Calculated properties

r2SCAN meta-GGA gives LuPtSi (space group Pnma) a unit cell volume of 212.5 Å³, a number of formula units Z of 4 and a volume per atom of 17.71 Å³.
r2SCAN meta-GGA predicts that rubidium manganese tribromide (space group P6₃/mmc) (remark: not the ground state) has a unit cell volume (Z = 2) of 317.7 Å³.